First-principles data

DFT (r2SCAN) run on Na2Ni3S4 (space group Immm, No. 71) finished: magnetic moment = 0.00 μB per formula unit
DFT (PBEsol) run on RuFe (space group Pm-3m) (remark: other calculations of this phase find no net moment) finished: magnetic moment per formula unit = 2.96 μB
rev-vdW-DF2 run on SnNCl (space group Pmmn) finished: total magnetic moment = 0.00 μB per formula unit
r²SCAN+rVV10 run on VOI (space group P2/c, No. 13) finished: total magnetic moment = 0.00 μB/formula unit
DFT (r2SCAN) run on EuMn2P2 (space group P-3m1, No. 164) (remark: other calculations of this phase find no net moment) finished: total magnetic moment = 12.92 μB per formula unit
DFT (r2SCAN) run on CaMn2NP (space group Cmcm, No. 63) (remark: other calculations of this phase find no net moment) finished: net moment = 5.37 μB/formula unit
HSEsol run on In2SnCl6 (space group Fm-3m, No. 225) finished: total magnetic moment = 0.00 μB per formula unit
DFT (r2SCAN) run on Sr5V6O18 (space group C2/m) (remark: the magnetic order is undecided) finished: magnetic moment = 0.00 μB/formula unit
rev-vdW-DF2 run on K5Ag2Se2Cl3 (space group P-3m1, No. 164) finished: magnetic moment = 0.00 μB/formula unit
HSE06+D3 run on BTe (space group P63/mmc) finished: net magnetic moment = 0.00 μB/formula unit
LAK run on MgCoO3 (space group Pm-3m, No. 221) (remark: doubtful; another spin order may be lower) finished: magnetic moment = 2.49 μB per formula unit
DFT (r2SCAN) run on CaNd3Sc4Te8 (space group R3m, No. 160) (remark: 4f moments left out) finished: total magnetic moment = 0.00 μB per formula unit
revPBE run on L12 Pt3Fe (space group Pm-3m) (remark: not the ground state) finished: magnetic moment = 4.34 μB per formula unit
DFT (r2SCAN) run on La3PdSb2 (space group Pnma, No. 62) (remark: the magnetic order is undecided) finished: total spin moment = 1.6 μB per formula unit
hybrid DFT (HSE06) run on Ca2InAsN4 (space group Pmn21) finished: total spin moment = 0.00 μB per formula unit
r²SCAN+rVV10 run on CsSbSe2 (space group C2/c) finished: total magnetic moment per formula unit = 0.00 μ_B
r²SCAN+U run on Li2MnTeO6 (space group R3, No. 146) finished: net moment = 3.0 μB/formula unit
DFT (r2SCAN) run on ZnRh2O4 spinel finished: total magnetic moment = 0.00 μB per formula unit
r²SCAN+U run on Cr3(P2O7)2 (space group P-1, No. 2) finished: magnetic moment = 2.00 μB per formula unit
DFT (r2SCAN) run on Cr3AlB4 (space group Pmmm, No. 47) (remark: the magnetic order is undecided) finished: net magnetic moment = 0.00 μB per formula unit
r²SCAN+rVV10 run on CsPt2Bi2 (space group I4/mmm, No. 139) finished: magnetic moment = 0.00 μB/formula unit
v2-sregTM run on Nd2O2S (space group P-3m1, No. 164) (remark: other calculations of this phase find no net moment) finished: total spin moment per formula unit = 6.00 μB
DFT (r2SCAN) run on Ni2Sc2Se3 (space group Imm2, No. 44) finished: magnetic moment = 0.00 μB per formula unit
DFT (r2SCAN) run on Y3Ni6N (space group C2/m, No. 12) (remark: the magnetic order is undecided) finished: magnetic moment per formula unit = 1.93 μB